Computed values

r2SCAN+rVV10 gives CsYbS$_{2}$ in R$\bar{3}$m a Cs c-axis RMS displacement at 298 K of 0.113 Å, an rms thermal displacement of Cs atoms normal to the c axis at 298 K of 0.131 Å, an Yb c-axis RMS displacement at 298 K of 0.092 Å, an rms thermal displacement of Yb atoms normal to the c axis at 298 K of 0.082 Å, a S c-axis RMS displacement at 298 K of 0.095 Å and an rms thermal displacement of S atoms normal to the c axis at 298 K of 0.092 Å.